First-principles data

formula & space group & functional & result \\
\hline
HfTi$_{2}$Rh$_{3}$Ni$_{2}$B & Amm2, No. 38 & PBEsol & volume of the unit cell (18 atoms) 233.2 Å³; volume per atom 12.95 Å³ \\
vanadium(IV) oxide(B) & C2/m, No. 12 & r2SCAN & volume of the unit cell (24 atoms) 270.5 Å³; volume per atom 11.27 Å³ \\
InGaPSb & R3m & HSE06 & volume of the unit cell (hexagonal axes, 24 atoms) 657.0 Å³ \\
Pb2ZrTiO6 & Cm & PBE & volume of the unit cell 283.9 Å³; number of atoms in the cell 20 \\
Rb$_{2}$BaZnF$_{6}$ & P2$_{1}$, No. 4 & r2SCAN & volume of the unit cell 362.8 Å³; number of formula units Z 2; volume per atom 18.14 Å³ \\
Sr$_{4}$MgTe$_{5}$ & R$\bar{3}$m, No. 166 & PET-OMAD-S (machine-learned potential) & volume of the unit cell (hexagonal axes) 1012 Å³; number of atoms in the cell 30; volume per atom 33.74 Å³ \\
ordered AuAl$_{1.25}$Ga$_{0.75}$ & P$\bar{4}$3m, No. 215 & PBEsol & volume of the unit cell (12 atoms) 218.8 Å³ \\
LaYBi$_{2}$ & R$\bar{3}$m, No. 166 & LDA & volume of the unit cell (hexagonal axes) 382.2 Å³; number of formula units Z 3; volume per atom 31.85 Å³ \\
NbAl & P2$_{1}$/m, No. 11 & rev-vdW-DF2 & volume of the unit cell (Z = 2) 67.09 Å³ \\
BeZn2Cu3 & P-3m1 & PBEsol & volume of the unit cell 69.09 Å³; number of formula units Z 1 \\
HfCdGa2 & P4/mmm & HSE06 & volume of the unit cell (Z = 1) 72.60 Å³ \\
Y2HgF7 & P-1 & PBE & volume of the unit cell (20 atoms) 302.6 Å³; volume per atom 15.13 Å³ \\
Mn5Ta2O12 & R-3 & r2SCAN & volume of the unit cell (hexagonal axes) 620.7 Å³; number of formula units Z 3; volume per atom 10.89 Å³ \\
Ba2BiGaO6 & R-3m & r2SCAN & volume of the unit cell (hexagonal axes, 60 atoms) 881.4 Å³ \\
Ti$_{3}$SbB$_{3}$O$_{13}$ & R3, No. 146 & r2SCAN & volume of the unit cell (hexagonal axes, Z = 3) 598.8 Å³ \\
Li$_{2}$InAlSe$_{4}$ & I$\bar{4}$, No. 82 & r2SCAN & volume of the unit cell 395.5 Å³; number of formula units Z 2; volume per atom 24.72 Å³ \\